- W9TlAs2 [P4/mmm]: r²SCAN unit-cell volume (Z = 1) 208.7 Å³, volume per atom 17.39 Å³
- Li4TaN3 [Ibca]: r²SCAN unit-cell volume 666.2 Å³, number of atoms in the cell 64
- Mg3Zn2O5 [C2/m]: MACE-MPA-0 (machine-learned potential) unit-cell volume 197.2 Å³, number of formula units Z 2
- ScIn3S6 [I41/amd]: r²SCAN unit-cell volume 1898 Å³, number of formula units Z 8, volume per atom 23.72 Å³
- Hf2ZrVN4 [P3m1]: MACE-MPA-0 (machine-learned potential) unit-cell volume 88.85 Å³, number of formula units Z 1, volume per atom 11.11 Å³
- Ta3Si5Ge [C2]: r²SCAN unit-cell volume 264.1 Å³, number of formula units Z 2
- Bi2In2S5O [P1]: r²SCAN unit-cell volume 234.1 Å³, number of formula units Z 1
- Ca4MnO6 [R-3c]: r²SCAN unit-cell volume (hexagonal axes, Z = 6) 805.9 Å³
- RhTi2Se4 [C2/m]: r²SCAN unit-cell volume (14 atoms) 266.8 Å³
- PbMg17Zn18Se18S18 [P3m1]: HSEsol unit-cell volume (72 atoms) 1634 Å³
- Ga7Sb5As2 [R3m]: r²SCAN unit-cell volume (hexagonal axes, Z = 3) 1138 Å³, volume per atom 27.09 Å³
- BaIr12B6 [R-3m]: r²SCAN unit-cell volume (hexagonal axes, Z = 3) 750.1 Å³, volume per atom 13.16 Å³
- Si2GeSn [P2/m]: r²SCAN unit-cell volume 193.2 Å³, number of formula units Z 2
- LiBeGe [P4/nmm]: r²SCAN unit-cell volume 84.96 Å³, number of atoms in the cell 6
- CaLaCrO4 [Cmc21]: r2SCAN+U unit-cell volume (28 atoms) 357.6 Å³
- AgAu6Al5 [P3m1]: PBEsol unit-cell volume 199.2 Å³, number of formula units Z 1, volume per atom 16.60 Å³
- Ag(BF4)F [C2/c]: r²SCAN unit-cell volume 376.3 Å³, number of formula units Z 4
- ZrFe6Ge6 [Immm]: r²SCAN unit-cell volume (26 atoms) 361.7 Å³
- orthorhombic BiSbSe3 [Pnma]: r2SCAN+rVV10 unit-cell volume 560.2 Å³, number of formula units Z 4
- BaPb4Te4S [Immm]: PET-OMat-S (machine-learned potential) unit-cell volume (Z = 2) 704.4 Å³
- Ba2CdZnO2S2 [P3m1]: LDA unit-cell volume (8 atoms) 172.5 Å³
- YNiCu4 [P-6m2]: r²SCAN unit-cell volume 85.14 Å³, number of formula units Z 1, volume per atom 14.19 Å³
- Cd4BeTe5 [Imm2]: r²SCAN unit-cell volume 648.4 Å³, number of formula units Z 2
- Bi2AlSe2BrCl4 [P-1]: r2SCAN+rVV10 unit-cell volume (20 atoms) 554.2 Å³, volume per atom 27.71 Å³